First-principles data

Crystal & Symmetry & System & Theory & Remark & Result \\
\hline
tetragonal TiTa5Sn2 & P-4m2, tetragonal & - & r²SCAN & - & N(EF) 1.11 per eV per atom \\
tetragonal ZrGa2Si & P4/mmm, tetragonal & - & PET-MAD-S 1.6 (machine-learned potential) & - & stiffness matrix element C44 14.80 GPa; VRH Poisson's ratio 0.374; isotropic aggregate VP 4.308 km s⁻¹; polycrystalline transverse sound velocity 1.931 km s⁻¹; Debye temperature derived from elastic moduli 253.4 K \\
Eu3In2P4 & Pnnm & - & revPBE & - & heat of formation -0.9 eV atom⁻¹ \\
orthorhombic EuSc2Se4 & Pnma, orthorhombic & - & r²SCAN & - & ΔE_hull 0.0 meV/atom; E_coh 5.00 eV atom⁻¹; ρ 5.44 g/cm^3 \\
trigonal SrCa2O3 & P-3m1, trigonal & - & DD-r²SCANH with spin-orbit coupling & - & minimum direct energy gap less the fundamental gap with the dielectric-dependent hybrid DD-r²SCANH 0.31 eV \\
hexagonal YIr3B2 & P6/mmm, hexagonal & (10-11) slab, outermost layer Ir, subsurface B and, on the other side, outermost layer B, subsurface YIr2 & r²SCAN & - & averaged surface energy E_surf 1.96 J m-2; average isotropic surface stress (positive = tensile) 0.2 N/m \\
gamma-CsPbI3 & Pnma, orthorhombic & - & G0W0@r²SCAN (with r²SCAN's spin-orbit coupling added) & - & smallest direct bandgap in single-shot GW (G₀W₀) with spin–orbit effects 1.97 eV; lowest direct bandgap relative to the fundamental bandgap (one-shot GW with spin-orbit interaction) 0.00 eV \\
tetragonal Pt4Au5 & I4/mmm, tetragonal & - & r²SCAN & - & reflectance at 450 nm 58 %; reflectance at 550 nm 63 %; reflectance at 633 nm 66 %; reflectance at 650 nm 66 % \\
TiTaIr2 & P4/mmm & - & r²SCAN & - & bulk modulus B 274 GPa \\
trigonal Mg6RhPd2 & P-3m1, trigonal & - & r²SCAN & - & L* 82; colour parameter a* 1; b* coordinate in CIELAB colour space 2; chroma in the CIE L*a*b* colour space 2 \\
CuAlCl4 & P-42c & Al vacancy & HSE06 & further charges may be stable & charge-state transition level (−1/−2) referenced to the VBM 1.17 eV; charge-state transition level (−1/−2) under the CBM 3.32 eV; charge-state transition level (−2/−3) referenced to the VBM 4.16 eV; charge-state transition level (−2/−3) under the CBM 0.33 eV \\
lacunar spinel GaMo4Se8 & - & (100) slab & r²SCAN & - & specific surface energy 0.4 J m-2 \\
monoclinic Na2MgSi5O12 & P2/c, monoclinic & vacancy on the Na sublattice (VNa), 2e Wyckoff site, (x, y, z) = (0, 0.05, 0.25) & DD-RSH-CAM & further charges may be stable & charge-state transition level (0/−1) referenced to the VBM 2.61 eV; charge-state transition level (0/−1) under the CBM 6.83 eV \\
rhombohedral ordered LiTa0.75Nb0.25O3 & R3, rhombohedral & - & r²SCAN & - & root-mean-square displacement of Li along one axis at 0 K 0.089 Å; root-mean-square displacement of Ta along one axis at 0 K 0.027 Å; root-mean-square displacement of Nb along one axis at 0 K 0.032 Å; root-mean-square displacement of O along one axis at 0 K 0.055 Å \\
hexagonal HfIrGe & P-62m, hexagonal & - & r²SCAN & - & cell volume per atom 16 A^3/atom \\
tetragonal Ba2Ag3SnBi4 & P-4m2, tetragonal & - & r²SCAN+rVV10 & - & unscreened free-electron (Drude) plasma energy 3.98 eV; unscreened plasma energy (minimum over polarisation directions) 0.84 eV; lowest-energy plasmon 10.60 eV; solar absorptance of an opaque sample 46 %; daylight transmittance of a 10 nm film 24 %; hyperbolic spectral bandwidth Δ(ħω) 0.49 eV \\